KV3O7 (001) in C2/m | the study of adsorption in HSE06+D4 (starting from r2SCAN's structures) | OH adsorption energy (HSE06+D4) 2.00 eV